First-principles data

We ran LDA on Zn2CdSe3 (#36) and found that its volume of the unit cell (Z = 4) is 574.8 Å³ and its volume per atom is 23.95 Å³.

When aluminum monoselenide (AlSe) (#58) is calculated with PET-OMat-S (machine-learned potential), the volume of the conventional unit cell is 218.4 Å³ and the number of atoms in the cell is 8.

We ran r2SCAN+rVV10 on LaRhBi2 (#129) and found that its cell volume V (Z = 2) is 212.0 Å³.

We ran PET-MAD-S 1.6+D3(BJ) (machine-learned potential) on NaH (Fm-3m) and found that its cell volume (8 atoms) is 104.9 Å³.

When ZnSnBi2 (#160) is calculated with PET-MAD-S 1.6 (machine-learned potential), the conventional cell volume (hexagonal axes, 12 atoms) is 415.3 Å³.

We ran PET-OMAD-S (machine-learned potential) on B1 hafnium mononitride and found that its conventional cell volume is 90.95 Å³ and its number of atoms in the cell is 8.

When Mo4VCo5 (#123) is calculated with MACE-MPA-0 (machine-learned potential), the unit cell volume (Z = 1) is 127.7 Å³.

We ran r2SCAN on PbSnAs2 (#156) and found that its unit cell volume (Z = 1) is 120.2 Å³ and its volume per atom is 30.04 Å³.

When cubic GeTe (Fm-3m) is calculated with LDA, the cell volume V (8 atoms) is 201.1 Å³.

We ran r2SCAN+SOC on BaSr2Zn (#139) and found that its volume of the unit cell (Z = 4) is 707.6 Å³.

When KIrS2 (#164) is calculated with Hartree-Fock+SOC, the unit cell volume (Z = 1) is 87.31 Å³ and the volume per atom is 21.83 Å³.

We ran r2SCAN on CaPd3 (#194) and found that its volume of the conventional unit cell (8 atoms) is 138.4 Å³.

When ErCo3Si2 (Imma) is calculated with r2SCAN, the unit cell volume (24 atoms) is 314.2 Å³ and the volume per atom is 13.09 Å³.

When SnSi4Ge2C (Cm) is calculated with r2SCAN, the conventional cell volume (Z = 2) is 307.1 Å³.

When TaWSSe3 (#164) is calculated with rVV10, the unit-cell volume is 257.3 Å³ and the number of atoms in the cell is 12.

We ran PBE on Ba2CaMnP3 (#64) and found that its volume of the conventional unit cell (Z = 8) is 1556 Å³.

We ran r2SCAN+rVV10 on Rb3DyBi2Te6 (#12) and found that its unit cell volume is 906.5 Å³ and its number of formula units Z is 2.

When K2Co2(SO4)3 (P21) is calculated with r2SCAN+U, the cell volume (76 atoms) is 983.4 Å³.

We ran PBEsol on copper gallium disulfide (CuGaS2) (#216) and found that its volume of the conventional unit cell is 1198 Å³ and its number of formula units Z is 16.

We ran PBEsol on Pb2SnSe3 (Immm) and found that its volume of the conventional unit cell (12 atoms) is 332.0 Å³ and its volume per atom is 27.67 Å³.

When Zr2ZnN (#166) is calculated with vdW-DF-C09, the unit cell volume (hexagonal axes) is 188.5 Å³, the number of atoms in the cell is 12 and the volume per atom is 15.71 Å³.

We ran PBEsol on zinc-blende CdS (F-43m) and found that its unit cell volume is 197.4 Å³, its number of formula units Z is 4 and its volume per atom is 24.68 Å³.

When SrPAs (#63) is calculated with PET-OMat-S (machine-learned potential), the cell volume is 295.8 Å³ and the number of atoms in the cell is 12.

When Cd4GeSiO8 (P3m1) is calculated with PBEsol+D3(BJ), the unit cell volume (14 atoms) is 184.5 Å³.

We ran r2SCAN+rVV10 on Cs2CdGeTe4 (I-42m) and found that its unit cell volume (16 atoms) is 604.6 Å³.

We ran r2SCAN on LaCr2Si2C (#123) and found that its unit cell volume (6 atoms) is 89.94 Å³.

When La2MgTe4 (I-42d) is calculated with r2SCAN+rVV10, the cell volume (28 atoms) is 879.2 Å³ and the volume per atom is 31.40 Å³.

When LuScO2 (#166) is calculated with PBEsol, the unit cell volume (hexagonal axes) is 187.1 Å³ and the number of formula units Z is 3.

When CsGaSe3 (#9) is calculated with r2SCAN, the cell volume is 683.1 Å³ and the number of formula units Z is 4.

When Eu2H2(BH4)Cl (Cm) is calculated with r2SCAN, the cell volume is 243.0 Å³, the number of atoms in the cell is 20 and the volume per atom is 12.15 Å³.

We ran PBE on lithium fluoride (LiF) and found that its cell volume is 66.89 Å³ and its number of atoms in the cell is 8.

We ran PET-OMat-S (machine-learned potential) on MnCo2Ni4 (#8) and found that its cell volume (14 atoms) is 151.0 Å³.